Simulation summary

PtS2 [P-3m1] was studied in AMSET without the carriers' screening of phonons (r²SCAN's bands fitted to HSE06's, with spin-orbit coupling), where its Seebeck coefficient calculated with AMSET at 300 K and an electron concentration of 10¹⁹ cm⁻³ equals -380 uV/K, its inverse electron lifetime due to polar phonons in the impurity-free crystal at 300 K equals 3.3 per ps and its Fröhlich scattering fraction for electrons in the impurity-free crystal at 300 K equals 68 %.